DFT results

formula; theory; valence offset (film less substrate) [eV]; conduction offset (film less substrate) [eV]
YN(100)/SrTiO3(100) heterostructure; r²SCAN+rVV10 with HSE06 band edges; 1.57; -0.703
F-43m ZnSe(110) on Cmcm Sr2Ta2O7(010); r²SCAN+rVV10 with HSE06 band edges; 2.68; 0.660